DFT results

We ran Stillinger-Weber (force field) on Zn4SSe3 (Pm) and found that its unit-cell volume is 176.6 Å³, its number of formula units Z is 1 and its volume per atom is 22.08 Å³.
When Al5InSe5S (Cm) is calculated with rev-vdW-DF2, the unit-cell volume is 606.4 Å³ and the number of atoms in the cell is 24.
When InGa3Te4 (P3m1) is calculated with r2SCAN+D4, the unit-cell volume is 255.4 Å³ and the number of atoms in the cell is 8.
When Cr6HfP4 (P-6m2) is calculated with HSE06, the unit-cell volume is 132.2 Å³ and the number of formula units Z is 1.